Crystal, Functional, Volume of the conventional unit cell (hexagonal axes) [Å³], Number of atoms in the cell
rhombohedral graphite (C), GFN1-xTB (tight binding), 51.32, 6